## Ac3AgHg2 (space group Cmmm)
r²SCAN results
absorption cross section per particle volume (C_abs/V) for a small sphere immersed in water, 400 to 700 nm: 17 μm²/μm³
absorption cross section per particle volume (C_abs/V) for a small sphere immersed in water, 700 to 1350 nm: 5.0 μm²/μm³